Calculated properties

We ran DFT (r2SCAN) on tetragonal Pt5GaP (#123) and found that its real permittivity ε′ at 633 nm is 3.8 and its Im(ε) at 633 nm is 35.

When monoclinic MnCO3 (#13) is calculated with r2SCAN + SOC, the magneto-crystalline anisotropy energy density K_MCA is 0.15 MJ/m³ and the magnetocrystalline energy is 0.051 meV per magnetic atom.

We ran r2SCAN + SOC on hole transport in rhombohedral K3Ag3As2 (#166) and found that its highest power factor normalised by the relaxation time at 300 K is 9.3 ×10¹⁰ W/(m K² s), its highest power factor normalised by the relaxation time at 600 K is 28 ×10¹⁰ W/(m K² s) and its highest power factor normalised by the relaxation time at 900 K is 42 ×10¹⁰ W/(m K² s).

We ran DFT (r2SCAN) on Hf2CS MAX phase (P63/mmc) and found that its plasma energy is 3.44 eV, its square root of the mean-square Fermi velocity is 6.86 ×10⁵ m/s, its bulk resistivity × electron mean free path is 30.2 ×10⁻¹⁶ Ω m², its minimum plasma energy ħω_p is 2.80 eV, its maximum plasma energy ħω_p is 3.72 eV and its product of resistivity and electron mean free path along the most favourable axis is 25.8 ×10⁻¹⁶ Ω m².

We ran DFT (r2SCAN) on YAu4ZnAl2 (R-3m) and found that its width of the hyperbolic region is 0.00 eV and its mean imaginary dielectric constant ε₂ due to interband transitions at wavelengths of 800 to 2500 nm is 48.

When cubic ordered Mg0.75Hg0.25Po (#215) is calculated with r2SCAN+rVV10 shifted to the HSE06 gap, the refractive index extrapolated to infinite wavelength is 2.90, the high-frequency dielectric constant is 8.39, the real part of the complex refractive index at 589 nm is 3.23, the direct absorption onset at α = 1 μm⁻¹ is 0.93 eV, the computed optical absorption onset relative to E_g is 0.04 eV and the direct absorption onset at α = 10 μm⁻¹ is 1.86 eV.

We ran SCAN+rVV10 on tetragonal MgSc2Ir (#123) and found that its electronic density of states near the Fermi level (within about 0.2 eV) is 0.555 states/eV per atom.

When trigonal PbSb2O6 (#162) is calculated with DFT (r2SCAN), the shear elastic modulus is 47.7 GPa, the elastic modulus is 124 GPa, the Poisson's ratio is 0.30, the crystallographic density D_x is 6.85 g/cc, the bulk modulus of elasticity is 93.7 GPa and the elastic anisotropy index Aᵁ is 1.1.

When monoclinic Pd8Al2Ge (#12) is calculated with DFT (r2SCAN), the worst-axis ρ_0λ is 14.9 ×10⁻¹⁶ Ω m².

When YHf2N3 (P-3m1) (+2% uniaxial strain along [0001], other dimensions held) is calculated with WC, the electronic density of states near the Fermi level (within about 0.2 eV) is 0.264 states/eV per atom.

We ran r2SCAN+U on Mg2FeTeO6 (P1) (at 300 K) and found that its frequency at which the normalised accumulated lattice thermal conductivity reaches 50% is 79 cm^-1 and its frequency at which the normalised accumulated lattice thermal conductivity reaches 90% is 155 cm^-1.

When monoclinic CrTi23O48 (#8) is calculated with DFT (r2SCAN) (remark: the magnetic order is undecided), the net magnetization is 0.03 μB per atom.

When cubic MgTiAuLi (#216) is calculated with DFT (r2SCAN), the crystallographic density D_x is 7.081 g/cc, the average nearest-neighbor distance is 2.760 Å, the cell parameter a is 6.374 Å and the mean distance between the lithium site and the 8 closest atoms is 2.760 Å.

When orthorhombic SrPbO3 is calculated with r2SCAN shifted to the HSE06 gap, the computed optical absorption onset relative to E_g is 0.47 eV, the direct absorption onset at α = 10 μm⁻¹ is 2.21 eV, the direct-transition absorption coefficient α(589 nm) is 8.5 per μm and the photovoltaic efficiency limit of a 0.5 μm film from direct optical transitions is 18.4 %.

We ran r2SCAN+U on BaNiO2 (P4/nmm) and found that its E_f is -2.02 eV per atom.

We ran DFT (r2SCAN) on orthorhombic MgAg3ZnAl (#63) and found that its Im ε_inter at ħω = 0.5 eV is 51, its Im ε_inter at ħω = 0.75 eV is 15, its Im ε_inter at ħω = 1 eV is 10, its Im ε_inter at ħω = 1.25 eV is 20, its Im ε_inter at ħω = 1.5 eV is 22 and its Im ε_inter at ħω = 2 eV is 17.